According to DFT-PBEsol, Au2Mo2O7 (P-1) (remark: doubtful) has a static dielectric constant of 11. According to DFT-r2SCAN, In2Mg2Ca2Sr (R-3m, no. 166) has a shear modulus of 24.4 GPa, a Young's modulus E of 57.2 GPa, a Poisson coefficient of 0.17, a density of 3.38 g/cm³, a bulk modulus under hydrostatic loading of 27.8 GPa and a universal anisotropy factor AU of 0.36. At the PET-OMat-S+D3(BJ) (machine-learned potential) level, SiP (P-3m1, no. 164) (-0.5% isotropic strain within the (0001) plane) shows a strain energy of 0.521 meV atom⁻¹ and a half-trace of the in-plane stress tensor (compression negative) of -0.913 GPa. According to r²SCAN + spin-orbit coupling, electrons as charge carriers in arsenopyrite-type RhSb2 (remark: The undoped crystal's own electrons and holes change the coefficient by 10 μV/K or more up to 10¹⁹ per cm³ at 300 K, up to 10²⁰ at 600 K and up to 10²⁰ at 900 K, and the second set's often at heavier doping and lower temperature too. Those values hang on the gap, and on giving electrons and holes the same relaxation time. HSE06 gives these bands a gap of 0.14 eV) has a thermopower S with 1e+18 carriers/cm³ at 600 K of -9 μV K⁻¹, a thermopower S with 1e+19 carriers/cm³ at 600 K of -45 μV K⁻¹, a thermopower S with 1e+20 carriers/cm³ at 600 K of -213 μV K⁻¹ and a thermopower S with 1e+21 carriers/cm³ at 600 K of -123 μV K⁻¹.